Simulation summary

Crystal & Symmetry & Method & Result \\
\hline
ordered Sr0.5Ca0.5PbO3 & Pmc21, #26 & DFT-PBEsol & unit cell volume (20 atoms) 283.3 Å³ \\
GeZn2O4 & I-42m, #121 & PET-OMat-S (machine-learned potential) & cell volume 191.7 Å³; number of formula units Z 2 \\